DFT results

sulvanite-type copper niobium sulfide, CB electrons by HSE06 with spin–orbit coupling → Seebeck coefficient at 300 K and a carrier concentration of 1e+18 cm⁻³ -614 μV/K, Seebeck coefficient at 300 K and a carrier concentration of 1e+19 cm⁻³ -417 μV/K, Seebeck coefficient at 300 K and a carrier concentration of 1e+20 cm⁻³ -225 μV/K, Seebeck coefficient at 300 K and a carrier concentration of 1e+21 cm⁻³ -76 μV/K
tetragonal Mg30NiNbO32 (space group P4/mmm) by r2SCAN+U shifted to the HSE06 gap → static refractive index n(0) 1.73, high-frequency dielectric constant 2.99, RI at 589 nm 1.70, birefringence in the long-wavelength limit 0.008, double refraction for 589 nm light 0.055, energy at which direct absorption first reaches 1 per micrometre 1.93 eV
tetragonal SrPb2SnO (space group P4/mmm), with the lattice vectors of Ba2SrSnO by r2SCAN (remark: without LO-TO splitting) → highest phonon wavenumber at q = 0 (without LO–TO splitting) 185 cm^-1
Pb5SnZnSe7 (space group R3m) by HSE06 → calculated band gap 0.57 eV
Ag2PdF5 (space group C2/c) by r2SCAN → avg. Bader vol. (Ag) 18.8 Å3, avg. Bader vol. (Pd) 12.2 Å3, avg. Bader vol. (F) 12.9 Å3
orthorhombic SnCGeSi5 (space group Pmm2), strained +6.75% in shear between [001] and [010] by r2SCAN → frequency of the lowest Γ-point optical mode (negative values denote imaginary frequencies) 76.21 cm^-1
Im-3m Fe(110) on a Pnma SrSnO3(001) substrate, fit 2 by r2SCAN+rVV10 with HSE06 band edges (remark: this method failed a lab check: a barrier's change between two metals on one substrate) → n-type Schottky barrier height -0.0833 eV, p-type Schottky barrier height 3.66 eV
orthorhombic Ga2Y2BN5 (space group Imm2) by PBEsol → frequency of the lowest Γ-point optical mode (negative values denote imaginary frequencies) -554.8 cm^-1
amorphous Si0.6La0.4O1.8 by r2SCAN+rVV10 (remark: a learned potential made the glass) → vibrational specific heat (harmonic, T = 500 K) 0.577 J/g·K, vibrational specific heat (harmonic, T = 600 K) 0.605 J/g·K
hexagonal TeAsCl (space group P63mc) by r2SCAN+rVV10 → hole effective mass m_h* harmonically averaged over directions 0.806 mₑ
monoclinic YCuTeS (space group P21/c), iron at the copper position by r2SCAN with HSE06 band edges (remark: further charges may be stable) → (+2/+1) defect level above the top of the valence band 0.20 eV, (+2/+1) defect level below the bottom of the conduction band 0.93 eV, (+1/0) defect level above the top of the valence band 0.71 eV, (+1/0) defect level below the bottom of the conduction band 0.43 eV
Cs3Re2NCl10 (space group I4/mmm) by HSE06 → maximum absolute local magnetic moment on Re (atomic-sphere integration) 0.85 Bohr magnetons, maximum absolute local magnetic moment on N (atomic-sphere integration) 0.37 Bohr magnetons
rhombohedral CsBiTe2 (space group R-3m) by r2SCAN+rVV10 → shear elastic modulus 16 GPa, modulus of elasticity 40 GPa
stannite Cu2HgGeS4, -1% strain applied along the [100] axis by r2SCAN → energy relative to the unstrained structure 0.312 meV/atom, uniaxial stress (tension positive) -0.499 GPa
cubic ZrIrSb (space group F-43m) by r2SCAN (remark: signs depend on the cell's orientation) → linear EO (Pockels) coefficient r41 -0.19 pm/V
hexagonal ScAgGa (space group P-6m2) by PBEsol → elastic constant C13 57.00 GPa, elastic constant C33 119.4 GPa, elastic constant C44 45.73 GPa, Poisson's ratio (Voigt–Reuss–Hill average) 0.274, aggregate compressional wave velocity V_P 4.887 km s⁻¹, polycrystalline shear wave velocity 2.728 km s⁻¹